cubic Lu₂Ti₂O₇(100) with a cubic Xe(100) overlayer by r2SCAN+rVV10 → interface separation energy 0.211 J m-2, d_min (film–substrate) 3.31 Å, interface dipole potential -0.492 eV
BaIrP in #198 by r²SCAN → average Ba Bader charge 1.27 e, average Ir Bader charge -0.80 e, average P Bader charge -0.47 e
Na₂PbGeTe₂Se₂ in #42 by GGA-PBEsol → B0 25 GPa
Ho₅In₃ in #140 by r²SCAN → optical absorption per unit volume of a small spherical particle in water between 400 and 700 nm 22 μm²/μm³, optical absorption per unit volume of a small spherical particle in water between 700 and 1350 nm 5.9 μm²/μm³
TiIrAgGa in F-43m by MACE-MPA-0 (machine-learned potential) → lowest optical-branch frequency at the BZ center (negative for an imaginary mode) 73.52 1/cm
VHfCN in #160 by optB88-vdW → calculated E_gap 0.00 eV
Se in #152 by rev-vdW-DF2 → energy difference ΔE with respect to the C2/c phase -94.60 meV per atom
K₂CO₃ in #14 by HSE → calculated minimum direct energy gap 5.76 eV, calculated Eg^SOC 5.76 eV